We ran PET-OMAD-S (machine-learned potential) on K5Na3O4 (P-43m) and found that its highest zone-centre vibration of the computed cell is 334.7 cm⁻¹.